DFT results

Cs$_2$LiVF$_6$ (cesium lithium vanadium fluoride) (C2/m)
functional: r2SCAN+U
electrons per atom (filled shells, Cs 5p): 6.0
band centre from the valence band top (filled shells, Cs 5p): -7.58 eV
electrons per atom (filled shells, V 3d): 3.0
band centre from the valence band top (filled shells, V 3d): -2.45 eV
electrons per atom (filled shells, F 2p): 5.7
band centre from the valence band top (filled shells, F 2p): -4.51 eV

intermetallic VMn$_5$Ga$_2$ (I4/mmm)
functional: DFT-r2SCAN
electrons per atom (filled shells, V 3d): 4.0
band centre from the Fermi level (filled shells, V 3d): -2.05 eV
electrons per atom (filled shells, Mn 3d): 5.6
band centre from the Fermi level (filled shells, Mn 3d): -3.24 eV
electrons per atom (filled shells, Ga 4s): 1.3
band centre from the Fermi level (filled shells, Ga 4s): -7.24 eV

Cs$_2$Cu$_3$ZnF$_{12}$ (cesium copper zinc fluoride) (R$\bar{3}$m)
functional: DFT-r2SCAN
electrons per atom (filled shells, F 2p): 5.7
band centre from the Fermi level (filled shells, F 2p): -3.87 eV

Sr3ScSn2O9 (P-3m1)
functional: DFT-r2SCAN
electrons per atom (filled shells, Sc 3d): 1.3
band centre from the Fermi level (filled shells, Sc 3d): -2.34 eV
electrons per atom (filled shells, Sn 5s): 0.6
band centre from the Fermi level (filled shells, Sn 5s): -6.27 eV
electrons per atom (filled shells, Sn 5p): 0.9
band centre from the Fermi level (filled shells, Sn 5p): -3.58 eV

C$_{11}$H$_{11}$ClNO$_5$Re (Pc)
functional: r2SCAN+rVV10
electrons per atom (filled shells, C 2p): 2.6
band centre from the valence band top (filled shells, C 2p): -5.51 eV
electrons per atom (filled shells, O 2p): 4.4
band centre from the valence band top (filled shells, O 2p): -5.23 eV
electrons per atom (filled shells, Cl 3p): 5.6
band centre from the valence band top (filled shells, Cl 3p): -1.71 eV

C13H9BF2N2O (Cc)
functional: r2SCAN+rVV10
electrons per atom (filled shells, O 2p): 4.0
band centre from the valence band top (filled shells, O 2p): -5.59 eV
electrons per atom (filled shells, N 2p): 3.5
band centre from the valence band top (filled shells, N 2p): -5.42 eV
electrons per atom (filled shells, F 2p): 5.5
band centre from the valence band top (filled shells, F 2p): -4.74 eV

Ac3SbS6 (Cmc21)
functional: r2SCAN+rVV10
electrons per atom (filled shells, S 3p): 4.6
band centre from the valence band top (filled shells, S 3p): -2.05 eV

intermetallic YRhPtAu (Pmmm)
functional: DFT-r2SCAN
electrons per atom (filled shells, Au 5d): 9.6
band centre from the Fermi level (filled shells, Au 5d): -4.67 eV

C9H10ClCuNO3P (P-1)
functional: r2SCAN+rVV10
electrons per atom (filled shells, Cl 3p): 5.6
band centre from the valence band top (filled shells, Cl 3p): -2.76 eV

Pb$_4$HgBr$_8$ (lead mercury bromide) (C2/m)
functional: r2SCAN+rVV10
electrons per atom (filled shells, Pb 6s): 2.0
band centre from the valence band top (filled shells, Pb 6s): -7.32 eV
electrons per atom (filled shells, Pb 6p): 1.4
electrons per atom (filled shells, Hg 5d): 10
band centre from the valence band top (filled shells, Hg 5d): -4.05 eV
electrons per atom (filled shells, Br 4p): 5.4

BiCu$_3$O$_4$ (bismuth copper oxide) (Pm$\bar{3}$n)
functional: r2SCAN+U
electrons per atom (filled shells, Bi 6s): 1.8
band centre from the Fermi level (filled shells, Bi 6s): -9.61 eV
electrons per atom (filled shells, Bi 6p): 1.3
band centre from the Fermi level (filled shells, Bi 6p): -5.48 eV
electrons per atom (filled shells, Cu 3d): 9.4
band centre from the Fermi level (filled shells, Cu 3d): -4.07 eV

CrCoO$_4$H$_2$ (P$\bar{3}$m1)
functional: r2SCAN+U
electrons per atom (filled shells, H 1s): 0.3
band centre from the valence band top (filled shells, H 1s): -7.45 eV

intermetallic ZrMn$_2$Ni$_9$ (P4/mmm)
functional: DFT-r2SCAN
electrons per atom (filled shells, Zr 4d): 3.3
band centre from the Fermi level (filled shells, Zr 4d): -3.17 eV
electrons per atom (filled shells, Mn 3d): 5.7
band centre from the Fermi level (filled shells, Mn 3d): -2.60 eV
electrons per atom (filled shells, Ni 3d): 8.8
band centre from the Fermi level (filled shells, Ni 3d): -2.09 eV

Li$_6$PuO$_6$ (lithium plutonium oxide) (R$\bar{3}$m)
functional: r2SCAN+U
electrons per atom (filled shells, Pu 6d): 1.7
band centre from the valence band top (filled shells, Pu 6d): -3.65 eV
electrons per atom (filled shells, Pu 5f): 4.7
band centre from the valence band top (filled shells, Pu 5f): -2.06 eV
electrons per atom (filled shells, O 2p): 5.0
band centre from the valence band top (filled shells, O 2p): -2.48 eV

Sc$_3$SbP (Pmmn)
functional: DFT-r2SCAN
electrons per atom (filled shells, Sc 3d): 1.9
band centre from the Fermi level (filled shells, Sc 3d): -2.01 eV
electrons per atom (filled shells, Sb 5s): 1.6
band centre from the Fermi level (filled shells, Sb 5s): -9.90 eV
electrons per atom (filled shells, Sb 5p): 4.0
band centre from the Fermi level (filled shells, Sb 5p): -3.09 eV

Zn$_2$O$_{10}$Se$_2$ (P2$_1$/c)
functional: DFT-r2SCAN
electrons per atom (filled shells, Zn 3d): 9.9
band centre from the valence band top (filled shells, Zn 3d): -4.11 eV
electrons per atom (filled shells, Se 4p): 1.4
band centre from the valence band top (filled shells, Se 4p): -5.76 eV
electrons per atom (filled shells, O 2p): 4.7
band centre from the valence band top (filled shells, O 2p): -2.93 eV

Zr3Fe5Co3Al (R3m)
functional: DFT-r2SCAN
electrons per atom (filled shells, Al 3p): 2.6
band centre from the Fermi level (filled shells, Al 3p): -3.32 eV

C18H18N4O8S2Zn (P-1)
functional: r2SCAN+rVV10
electrons per atom (filled shells, N 2p): 3.6
band centre from the valence band top (filled shells, N 2p): -3.92 eV
electrons per atom (filled shells, H 1s): 0.5
band centre from the valence band top (filled shells, H 1s): -6.41 eV
electrons per atom (filled shells, Zn 3d): 10
band centre from the valence band top (filled shells, Zn 3d): -4.08 eV

C$_{17}$H$_{16}$N$_4$S (P$\bar{1}$)
functional: r2SCAN+rVV10
electrons per atom (filled shells, S 3p): 4.4
band centre from the valence band top (filled shells, S 3p): -1.63 eV

V$_{12}$Ga$_3$Sb (vanadium gallium antimonide) (Pmmm)
functional: DFT-r2SCAN
electrons per atom (filled shells, V 3d): 4.0
band centre from the Fermi level (filled shells, V 3d): -1.53 eV
electrons per atom (filled shells, Ga 4s): 1.2
band centre from the Fermi level (filled shells, Ga 4s): -7.31 eV
electrons per atom (filled shells, Ga 4p): 2.8
band centre from the Fermi level (filled shells, Ga 4p): -2.84 eV

intermetallic Sc$_4$Ir$_2$In$_5$ (P2/m)
functional: DFT-r2SCAN
electrons per atom (filled shells, In 5p): 2.2
band centre from the Fermi level (filled shells, In 5p): -2.78 eV

C9H16Cl2NO8Pr (P-1)
functional: r2SCAN+rVV10
electrons per atom (filled shells, C 2p): 2.6
band centre from the valence band top (filled shells, C 2p): -4.97 eV
electrons per atom (filled shells, O 2p): 4.8
band centre from the valence band top (filled shells, O 2p): -3.37 eV
electrons per atom (filled shells, Cl 3p): 5.6
band centre from the valence band top (filled shells, Cl 3p): -0.55 eV

YScP2 (R-3m)
functional: DFT-r2SCAN
electrons per atom (filled shells, Y 4d): 2.0
electrons per atom (filled shells, Sc 3d): 1.7
electrons per atom (filled shells, P 3p): 4.0
band centre from the Fermi level (filled shells, P 3p): -2.37 eV

Sc2Pd8P (Immm)
functional: DFT-r2SCAN
electrons per atom (filled shells, Sc 3d): 1.7
band centre from the Fermi level (filled shells, Sc 3d): -2.65 eV
electrons per atom (filled shells, Pd 4d): 9.3
band centre from the Fermi level (filled shells, Pd 4d): -3.07 eV
electrons per atom (filled shells, P 3p): 3.5
band centre from the Fermi level (filled shells, P 3p): -5.02 eV

intermetallic La$_2$GaSn (P2$_1$/m)
functional: DFT-r2SCAN
electrons per atom (filled shells, La 5d): 2.1
band centre from the Fermi level (filled shells, La 5d): -1.53 eV
electrons per atom (filled shells, La 4f): 0.1
band centre from the Fermi level (filled shells, La 4f): -1.21 eV
electrons per atom (filled shells, Ga 4s): 1.2
band centre from the Fermi level (filled shells, Ga 4s): -5.91 eV

Y5TaRu6 (Immm)
functional: DFT-r2SCAN
electrons per atom (filled shells, Y 4d): 2.1
band centre from the Fermi level (filled shells, Y 4d): -1.99 eV
electrons per atom (filled shells, Ta 5d): 3.6
band centre from the Fermi level (filled shells, Ta 5d): -2.53 eV
electrons per atom (filled shells, Ru 4d): 7.5
band centre from the Fermi level (filled shells, Ru 4d): -1.74 eV

intermetallic Ta$_2$FeIr$_9$ (P4/mmm)
functional: DFT-r2SCAN
electrons per atom (filled shells, Ta 5d): 3.9
band centre from the Fermi level (filled shells, Ta 5d): -3.80 eV
electrons per atom (filled shells, Fe 3d): 6.4
band centre from the Fermi level (filled shells, Fe 3d): -3.78 eV
electrons per atom (filled shells, Ir 5d): 7.9
band centre from the Fermi level (filled shells, Ir 5d): -3.51 eV

MgZr2Cu6 (P6/mmm)
functional: DFT-r2SCAN
electrons per atom (filled shells, Zr 4d): 3.4
band centre from the Fermi level (filled shells, Zr 4d): -2.17 eV
electrons per atom (filled shells, Cu 3d): 9.7
band centre from the Fermi level (filled shells, Cu 3d): -3.16 eV

intermetallic Ti$_3$VPd$_{12}$ (P4/mmm)
functional: DFT-r2SCAN
electrons per atom (filled shells, Ti 3d): 2.6
band centre from the Fermi level (filled shells, Ti 3d): -2.78 eV
electrons per atom (filled shells, V 3d): 3.6
band centre from the Fermi level (filled shells, V 3d): -1.84 eV
electrons per atom (filled shells, Pd 4d): 9.3
band centre from the Fermi level (filled shells, Pd 4d): -3.37 eV

intermetallic PdAgZn$_2$ (P4/mmm)
functional: DFT-r2SCAN
electrons per atom (filled shells, Pd 4d): 9.6
band centre from the Fermi level (filled shells, Pd 4d): -3.31 eV
electrons per atom (filled shells, Ag 4d): 9.9
band centre from the Fermi level (filled shells, Ag 4d): -5.39 eV
electrons per atom (filled shells, Zn 3d): 10
band centre from the Fermi level (filled shells, Zn 3d): -7.64 eV

Sr$_3$Zn$_2$Si$_4$ (strontium zinc silicide) (C2/m)
functional: DFT-r2SCAN
electrons per atom (filled shells, Zn 3d): 9.9
band centre from the Fermi level (filled shells, Zn 3d): -7.82 eV
electrons per atom (filled shells, Si 3p): 3.7
band centre from the Fermi level (filled shells, Si 3p): -2.79 eV

La3C2Br3 (C2221)
functional: r2SCAN+rVV10
electrons per atom (filled shells, La 5d): 1.8
band centre from the Fermi level (filled shells, La 5d): -3.54 eV
electrons per atom (filled shells, La 4f): 0.2
band centre from the Fermi level (filled shells, La 4f): -2.68 eV
electrons per atom (filled shells, C 2p): 3.0
band centre from the Fermi level (filled shells, C 2p): -3.89 eV